Simulation summary

La2IrAu3Ga4 [P-4m2, No. 115], neutral missing gold atom (VAu) (5-fold site), 30-atom supercell, referenced to the pure elements | BEEF-vdW (remark: doubtful: it includes the strain energy of another functional's geometry) | formation energy E_f: 1.12 eV
HfV6P4 [P-6m2, No. 187], neutral missing phosphorus atom (Va_P) (6-fold site), 33-atom supercell, referenced to the pure elements | r2SCAN+SOC (remark: doubtful: it includes the strain energy of another functional's geometry) | formation energy E_f: 3.67 eV
ZrTiSn2O6 [R3, No. 146], neutral missing titanium atom (VTi), Ti-rich | r²SCAN | formation energy E_f: 10.16 eV
TiMoAlN [P-3m1, No. 164], neutral missing molybdenum atom (VMo), 32-atom supercell, referenced to the pure elements | SevenNet-l3i5 (machine-learned potential) | formation energy E_f: 0.77 eV